Simulation summary

Within DFT (LDA), cubic CmPt2 (#227) is found to have a unit cell volume of 433.3 Å³ and a number of atoms in the cell of 24.

Within PBE+D3, face-centered cubic gold is found to have a unit cell volume (4 atoms) of 68.79 Å³.

orthorhombic elemental sulfur (S) (#58) was studied in r²SCAN+D4, where its unit cell volume equals 625.7 Å³ and its number of atoms in the cell equals 24.

Within DFT (LDA), MgLaCo2P2 (P-3m1) is found to have a unit cell volume of 89.85 Å³ and a number of formula units Z of 1.

Within DFT-r2SCAN, trigonal SrRuTeO6 (#149) is found to have a unit cell volume (Z = 1) of 127.5 Å³ and a volume per atom of 14.17 Å³.

Within DFT-r2SCAN, tetragonal PaRu2OsB (#123) is found to have a unit cell volume (5 atoms) of 73.35 Å³ and a volume per atom of 14.67 Å³.

Within r²SCAN+U, rhombohedral La8Co3Ga5O24 (#148) is found to have a unit cell volume (hexagonal axes) of 1376 Å³ and a number of atoms in the cell of 120.

orthorhombic Sr2InFeSi2 (#62) was studied in DFT-PBE, where its unit cell volume (Z = 4) equals 582.5 Å³.

Within DFT-r2SCAN, orthorhombic YCuGeSe3 (#63) is found to have a unit cell volume of 565.0 Å³ and a number of formula units Z of 4.

Within r²SCAN+D4, rhombohedral Ag3Cu2 (#166) is found to have a unit cell volume (hexagonal axes) of 223.5 Å³, a number of formula units Z of 3 and a volume per atom of 14.90 Å³.

Within DFT-PBE, O3-potassium chromium disulfide is found to have a unit cell volume (hexagonal axes) of 247.5 Å³ and a number of atoms in the cell of 12.

orthorhombic ErCo2In3 (#63) was studied in DFT-PBE, where its unit cell volume equals 460.6 Å³ and its number of atoms in the cell equals 24.

eulytine-type bismuth orthogermanate was studied in r²SCAN0, where its unit cell volume (76 atoms) equals 1160 Å³.

GaVO4 (P2/c) was studied in DFT-PBEsol, where its unit cell volume equals 115.7 Å³ and its number of atoms in the cell equals 12.

Within rMS-RPBEl, cubic W3Cr (#223) is found to have a unit cell volume of 119.4 Å³ and a number of formula units Z of 2.

Within PET-OMat-S (machine-learned potential), ScAl2GaN4 (R-3m) is found to have a unit cell volume (hexagonal axes) of 229.1 Å³ and a number of atoms in the cell of 24.

Within DFT-r2SCAN, monoclinic Y2Pt2In3 (#12) is found to have a unit cell volume (Z = 2) of 310.1 Å³ and a volume per atom of 22.15 Å³.

Within DFT-r2SCAN, Y5Zr3N8 (R-3m) is found to have a unit cell volume (hexagonal axes) of 647.0 Å³, a number of formula units Z of 3 and a volume per atom of 13.48 Å³.

Within PBE0, cubic perovskite CsCdF3 (Pm-3m) is found to have a unit cell volume (5 atoms) of 91.25 Å³.

Within r²SCAN+rVV10, BaAl2S4 (P4/nbm) is found to have a unit cell volume (14 atoms) of 353.1 Å³.

orthorhombic Hf3SiC (#63) was studied in DFT-PBEsol, where its unit cell volume equals 321.6 Å³ and its number of formula units Z equals 4.

Within PET-OMat-S (machine-learned potential), monoclinic ScNaV2O7 (#5) is found to have a unit cell volume of 312.8 Å³ and a number of atoms in the cell of 22.

Within DFT-r2SCAN, zinc-blende indium monoarsenide is found to have a unit cell volume of 228.0 Å³ and a number of atoms in the cell of 8.

tetragonal Sn2CdBi2 (#139) was studied in DFT (LDA), where its unit cell volume (10 atoms) equals 288.4 Å³.